DFT results

compound  symmetry  method  remark  result
monoclinic Tl2CdPuSe4  P2/m, #10  r2SCAN+rVV10  -  unit cell volume (Z = 1) 221.9 Å³
Cu2InBSe4  C2  GGA-PBEsol  doubtful: it relaxed to a cell whose proportions differ from the given one's by over 8%  unit-cell volume 323.0 Å³; number of formula units Z 2; volume per atom 20.19 Å³
monoclinic InGa2Al3N6  Pm, #6  DFT-LDA  -  unit cell volume 135.4 Å³; number of formula units Z 1
triclinic InGa2AlO6  P-1, #2  r²SCAN  -  unit cell volume (20 atoms) 220.0 Å³
In5AlP6  P3m1  r2SCAN+SOC  -  unit cell volume 297.9 Å³; number of atoms in the cell 12
tetragonal Zr3Ni4As2Sb2  I-42m, #121  SevenNet-0 (machine-learned potential)  -  cell volume 423.8 Å³; number of atoms in the cell 22
CaYIr4  F-43m  DFT-LDA  -  volume of the unit cell 410.7 Å³; number of atoms in the cell 24
EuSiCO  P3m1  GGA-PBEsol  -  unit cell volume (4 atoms) 63.38 Å³; volume per atom 15.84 Å³
orthorhombic HfZrS4  Pmmn, #59  GGA-PBE  -  cell volume 246.4 Å³; number of formula units Z 2
cubic Au2CoSn  Fm-3m, #225  GGA-PBEsol  -  unit cell volume 266.2 Å³; number of formula units Z 4
orthorhombic U2CoC2H  Immm, #71  r²SCAN  -  unit cell volume (Z = 2) 150.2 Å³
trigonal Fr2TcF6  P-3m1, #164  r²SCAN  -  unit cell volume (9 atoms) 180.1 Å³
trigonal Cd3SeTe2  P3m1, #156  GGA-PBEsol  -  volume of the unit cell (6 atoms) 191.1 Å³; volume per atom 31.84 Å³
ZrN  P63/mmc  PET-OMat-S (machine-learned potential)  -  unit cell volume 48.60 Å³; number of atoms in the cell 4; volume per atom 12.15 Å³
Janus SnSSe  P3m1  r2SCAN+D3(BJ)  -  conventional cell volume 73.64 Å³; number of atoms in the cell 3
orthorhombic PtNiGe2  Pmc2_1, #26  GGA-PBE  -  volume of the conventional unit cell (8 atoms) 122.0 Å³
tetragonal Fe  I4/mmm, #139  GGA-PBE  -  cell volume 21.58 Å³; number of atoms in the cell 2; volume per atom 10.79 Å³
hercynite (FeAl2O4)  -  PET-OMat-S (machine-learned potential)  -  volume of the conventional unit cell 559.3 Å³; number of formula units Z 8
monoclinic Sn2O3  C2/m, #12  DFT-LDA  -  conventional cell volume 293.6 Å³; number of formula units Z 4; volume per atom 14.68 Å³
orthorhombic Ca6GaAl2  Immm, #71  r²SCAN  -  volume of the unit cell 1126 Å³; number of formula units Z 4
Sc3RuPt2  C2/m  PET-OMAD-S (machine-learned potential)  -  volume of the conventional unit cell (Z = 2) 200.2 Å³; volume per atom 16.68 Å³
monoclinic Na2Li3InO4  C2, #5  HSE  -  volume of the unit cell (20 atoms) 246.4 Å³; volume per atom 12.32 Å³
PtAl3  P21/m  r²SCAN  -  unit cell volume 130.4 Å³; number of formula units Z 2; volume per atom 16.30 Å³
InTiS2  R-3m  r²SCAN  -  unit-cell volume (hexagonal axes) 256.1 Å³; number of formula units Z 3